Simulation summary

r²SCAN+rVV10 gives CeHBrCl (P-6m2, hexagonal) an E_hull of 1 meV per atom, an atomization energy per atom of 4.28 eV per atom and a volumetric mass density of 4.58 g/cc.